With r2SCAN, we obtain for Nb2FeMn in Fm-3m a cell volume V of 230.4 Å³ and a number of formula units Z of 4.
Calculations on TaNb5 in F-43m, cubic with HISS yield a cell volume V of 441.0 Å³ and a number of formula units Z of 4.
With PBE, we obtain for tungsten(IV) sulfide in C2/m, monoclinic a cell volume V (12 atoms) of 264.7 Å³.
Calculations on Zr6GaBi in Pm-3, cubic with r2SCAN yield a cell volume V of 175.8 Å³, a number of formula units Z of 1 and a volume per atom of 21.97 Å³.